DFT results

- Al₀.₄₄Nb₀.₂₉Hf₀.₂₇O₁.₉₂₅ glass: r²SCAN+rVV10 (remark: a learned potential made the glass) Cahill-Pohl minimum thermal conductivity at 300 K 1.0 W/(m K), Cahill-Pohl minimum thermal conductivity at high temperature 1.2 W/(m K), longitudinal speed of sound 5.45 km/s, transverse speed of sound 2.93 km/s
- monoclinic Lu₁₅YO₂₄ in C2: DFT-r2SCAN hole mass (at 5° from a) 3.4 m_e, hole mass (at 5° from the normal to the ab plane) 4.2 m_e, hole mass (along b) 4.4 m_e
- tetragonal Sc₂CoIn in P4/mmm: DFT-r2SCAN net moment 0.25 μB per atom
- Ba2Mn2Rh2As3P in C2: PBEsol+DMFT largest lasting moment of a d shell in the paramagnet 1.325 μB, largest instantaneous moment of a d shell 2.403 μB, mass enhancement of the quasiparticles 2.188
- monoclinic Y₂Ta₄Al₃N₃ in C2/c: DFT-r2SCAN resistivity times mean free path along worst axis 28.3 ×10⁻¹⁶ Ω m²
- orthorhombic Cs₂ZrSb₂ in Ibam: r²SCAN+rVV10 nearest neighbours (Zr–Sb) 2.82 Å, nearest neighbours (Cs–Sb) 3.86 Å
- monoclinic Pb₂MnReO₆ in C2/m: r²SCAN+U electrons per atom (filled shells, Pb 6s) 1.9, band centre from the Fermi level (filled shells, Pb 6s) -7.71 eV, electrons per atom (filled shells, Pb 6p) 0.9, band centre from the Fermi level (filled shells, Pb 6p) -5.32 eV, electrons per atom (filled shells, Mn 3d) 5.2, band centre from the Fermi level (filled shells, Mn 3d) -3.47 eV
- V7Mo2 in C2/m, +1.5% biaxial strain in the (100) plane: PET-MAD-S 1.6 (machine-learned potential) energy relative to the unstrained cell 4.779 meV/atom, mean in-plane stress, positive in tension 3.656 GPa